Calculated properties

| compound | space group | theory | result |
|---|---|---|---|
| MgO2 (magnesium peroxide) | R-3m, no. 166 | DFT (PBE) | volume of the unit cell (hexagonal axes) 93.01 Å³; number of formula units Z 3 |
| NiCuIn | P3m1, no. 156 | DFT (PBE) | volume of the unit cell 44.21 Å³; number of formula units Z 1; volume per atom 14.74 Å³ |
| Ag3Bi3Sn2Se8 | C2/m | r²SCAN+rVV10 | volume of the unit cell (32 atoms) 799.0 Å³ |
| C16H12N8O2 | P-1, no. 2 | r²SCAN+D3(BJ)-ATM | volume of the unit cell 367.2 Å³; number of formula units Z 1 |
| Nb4CrCN4 | R3m, no. 160 | DFT (PBE) | volume of the unit cell (hexagonal axes, 30 atoms) 316.0 Å³ |
| Nb5Ag2 | I4/mmm, no. 139 | DFT (r2SCAN) | volume of the unit cell (Z = 2) 249.9 Å³ |
| KPdGe | P4/nmm, no. 129 | DFT (r2SCAN) | volume of the unit cell 152.3 Å³; number of atoms in the cell 6; volume per atom 25.38 Å³ |
| B2 TaRu | Pm-3m, no. 221 | PET-OMat-S (machine-learned potential) | volume of the unit cell (2 atoms) 31.89 Å³ |
| BaMn2O4 | P21/m | DFT (r2SCAN) | volume of the unit cell 194.0 Å³; number of formula units Z 2 |
| PbZn5S4Se2 | P3m1, no. 156 | PET-OMat-S (machine-learned potential) | volume of the unit cell 278.8 Å³; number of atoms in the cell 12; volume per atom 23.23 Å³ |
| Al6PAs5 | P3m1, no. 156 | DFT (r2SCAN) | volume of the unit cell (12 atoms) 270.4 Å³ |
| Na6CrS4 | P63mc | DFT (PBEsol) | volume of the unit cell 471.1 Å³; number of atoms in the cell 22 |
| Cd5S3Se2 | R3m | Stillinger-Weber (force field) | volume of the unit cell (hexagonal axes) 778.4 Å³; number of formula units Z 3 |
| Ti4Os3Be | Im-3m, no. 229 | DFT (r2SCAN) | volume of the unit cell (Z = 2) 229.3 Å³; volume per atom 14.33 Å³ |
| LuMnGe2 | Pbam, no. 55 | DFT (r2SCAN) | volume of the unit cell (Z = 12) 864.5 Å³; volume per atom 18.01 Å³ |
| Hf4Mo | R-3m, no. 166 | DFT (r2SCAN) | volume of the unit cell (hexagonal axes, Z = 3) 308.8 Å³; volume per atom 20.58 Å³ |
| Na20Sr6P3 | P-3, no. 147 | DFT (PBEsol) | volume of the unit cell 1100 Å³; number of atoms in the cell 29 |
| Pb6SSe4Te | P3m1, no. 156 | DFT (LDA) | volume of the unit cell 328.8 Å³; number of formula units Z 1; volume per atom 27.40 Å³ |
| Sc2ZnGa8 | P4/mmm, no. 123 | DFT (r2SCAN) | volume of the unit cell (11 atoms) 190.6 Å³; volume per atom 17.33 Å³ |
| Ta5Ag3 | C2/m, no. 12 | PET-OMat-S (machine-learned potential) | volume of the unit cell 289.0 Å³; number of formula units Z 2 |
| VWCr2 | Fm-3m | DFT (PBEsol) | volume of the unit cell 203.6 Å³; number of formula units Z 4 |
| B2 AlCo | Pm-3m | DFT (PBEsol) | volume of the unit cell (2 atoms) 22.49 Å³; volume per atom 11.24 Å³ |
| Sn6SSeTe4 | P-3m1, no. 164 | DFT (PBEsol) | volume of the unit cell 346.3 Å³; number of atoms in the cell 12; volume per atom 28.86 Å³ |
| Ge4SeTe3 | P4/mmm, no. 123 | DFT (r2SCAN) | volume of the unit cell (8 atoms) 204.3 Å³; volume per atom 25.54 Å³ |